First-principles data

- orthorhombic MnP: LDA (remark: other calculations of this phase find no net moment) total spin moment per formula unit 1.29 μB
- Pt₃SiY₂ (#2): r²SCAN total spin moment per formula unit 0.00 μB
- GeLi₂Y (#225): r²SCAN total spin moment per formula unit 0.00 μB
- Ba₂O₈Pt₃ (#166): r²SCAN total spin moment per formula unit 0.00 μB